When tetragonal ZnAu₄ in I4/m, no. 87 is calculated with GGA-PBE, the shear modulus of elasticity is 10 GPa and the elastic modulus (E) is 28 GPa.